r2SCAN meta-GGA run on Mg5In6Bi (space group Immm) finished: In 5s partial density of states at the Fermi level per eV per In atom = 0.12, In 5p partial density of states at the Fermi level per eV per In atom = 0.42, Bi 6s partial density of states at the Fermi level per eV per Bi atom = 0.043, Bi 6p partial density of states at the Fermi level per eV per Bi atom = 0.62
DFT (PBEsol) run on Pt5InSi (space group P4/mmm) finished: N(E) within ~0.2 eV of EF = 0.455 states/eV per atom
vdW-DF-cx run on defect chalcopyrite HgGa2Se4 (space group I-4) finished: volume = 25.4 A^3/atom
r2SCAN meta-GGA run on La2Rh2Zn (space group C2/c, #15) finished: La 5d PDOS per atom integrated over occupied states = 2.3, barycentre of the filled part of the La 5d band referenced to the Fermi energy = -2.33 eV, La 4f PDOS per atom integrated over occupied states = 0.2, barycentre of the filled part of the La 4f band referenced to the Fermi energy = -2.00 eV, Rh 4d PDOS per atom integrated over occupied states = 8.4, barycentre of the filled part of the Rh 4d band referenced to the Fermi energy = -2.43 eV
r2SCAN meta-GGA run on BaNiZnAs2 (space group I-4m2, #119) finished: computed electronic band gap = 0.00 eV
HSE06 hybrid DFT run on layered LiCrO2 (space group R-3m) finished: computed electronic band gap = 4.13 eV
r2SCAN+rVV10 run on amorphous In0.7Sn0.18Zn0.12O1.53 (remark: a learned potential made the glass) finished: material density = 6.738 g cm⁻³, elastic modulus (E) = 105.152 GPa, ⟨CN_cation⟩ = 5.525, average bond distance = 2.130 Å, formation energy = -1.758 eV atom⁻¹
DFT (PBEsol) run on Pt5RuGe2Si (space group Amm2, #38) finished: softest optical mode frequency at q = 0 (negative if unstable) = 54.84 cm^-1, total EPC strength λ = 0.434, mean free path le of conduction electrons at 300 K = 4.136 nm
r2SCAN+rVV10 run on amorphous Hf57Al43 oxynitride with 21% N (remark: a learned potential made the glass) finished: isochoric specific heat capacity from harmonic phonons at 100 K = 0.127 J/(g K), isochoric specific heat capacity from harmonic phonons at 150 K = 0.196 J/(g K), isochoric specific heat capacity from harmonic phonons at 200 K = 0.254 J/(g K), isochoric specific heat capacity from harmonic phonons at 250 K = 0.300 J/(g K), isochoric specific heat capacity from harmonic phonons at 300 K = 0.335 J/(g K), isochoric specific heat capacity from harmonic phonons at 400 K = 0.382 J/(g K)
PET-OMAD-S (machine-learned potential) run on SnSi5 (space group P-3m1, #164) finished: volume = 21.9 A^3/atom
MACE-MPA-0 (machine-learned potential) run on Ta6PdSb (space group Pm-3) finished: softest optical mode frequency at q = 0 (negative if unstable) = 80.03 cm^-1
r2SCAN meta-GGA run on Sc3Ag2Zn4 (space group C2/m, #12) finished: Sc 3d PDOS per atom integrated over occupied states = 2.1, barycentre of the filled part of the Sc 3d band referenced to the Fermi energy = -1.70 eV, Ag 4d PDOS per atom integrated over occupied states = 9.8, barycentre of the filled part of the Ag 4d band referenced to the Fermi energy = -5.31 eV, Zn 3d PDOS per atom integrated over occupied states = 10, barycentre of the filled part of the Zn 3d band referenced to the Fermi energy = -7.34 eV